Calculated properties

When Na6CdBr2Cl6 in Fm-3m is calculated with r²SCAN+rVV10, the average volume per atom is 24 Å³/atom.